Computed values

1. Na3NpCl6 [R-3], 237Np Mössbauer spectrum: r2SCAN isomer shift against NpAl2 (Np) 30 mm/s
2. Ag3NpI2Br6 [C2/m], 237Np Mössbauer spectrum: r2SCAN isomer shift against NpAl2 (Np) -1 mm/s
3. Cs2Rb3NpS6 [C2/m], 237Np Mössbauer spectrum: r²SCAN+rVV10 isomer shift against NpAl2 (Np) -47 mm/s
4. TlCd2NpO6 [R3], 237Np Mössbauer spectrum: r2SCAN isomer shift against NpAl2 (Np) -79 mm/s
5. AgNpI6 [C2/m], 237Np Mössbauer spectrum: r²SCAN+rVV10 isomer shift against NpAl2 (Np) 1 mm/s
6. LiNpBr6 [R-3], 237Np Mössbauer spectrum: r2SCAN isomer shift against NpAl2 (Np) -17 mm/s